With EAM (force field), we obtain for AlCu2Ti3 [Pmmn] (remark: doubtful: it relaxed to a cell whose proportions differ from the given one's by over 8%) a conventional cell volume (12 atoms) of 187.5 Å³.

With HSE06, we obtain for Cs2LaTh5O11N [Pm] a unit-cell volume (Z = 1) of 348.4 Å³ and a volume per atom of 17.42 Å³.

Calculations on AsIn2LiTe2 [I-4m2] with BEEF-vdW yield a volume of the conventional unit cell of 393.7 Å³ and a number of atoms in the cell of 12.

With PBE, we obtain for AsIn8P6Sb [Cm] a volume of the conventional unit cell of 895.2 Å³ and a number of formula units Z of 2.

With r2SCAN, we obtain for BaSi [Cmcm] a volume of the conventional unit cell of 253.0 Å³ and a number of formula units Z of 4.

With MACE-MPA-0 (machine-learned potential), we obtain for Ru6Ta5MoNi4 [Fmm2] a unit-cell volume of 914.4 Å³ and a number of atoms in the cell of 64.

Calculations on ScGa4AlP6 [P3m1] with PBEsol yield a cell volume (Z = 1) of 251.8 Å³ and a volume per atom of 20.99 Å³.

Calculations on La4Ni6Au2SiGe7 [I-42m] with HSE06 yield a volume of the unit cell of 708.3 Å³ and a number of atoms in the cell of 40.

With r2SCAN, we obtain for InNi6Sn5 [R32] a unit cell volume (hexagonal axes) of 613.6 Å³ and a number of atoms in the cell of 36.

Calculations on CaIrSn2 [Cmcm] with rev-vdW-DF2 yield a cell volume of 393.8 Å³ and a number of atoms in the cell of 16.

With r2SCAN+rVV10, we obtain for In2S5Sn2 [C2/m] a volume of the conventional unit cell (Z = 4) of 909.0 Å³ and a volume per atom of 25.25 Å³.

Calculations on PtCuZn2 [I4/mmm] with r2SCAN yield a volume of the conventional unit cell of 107.1 Å³ and a number of atoms in the cell of 8.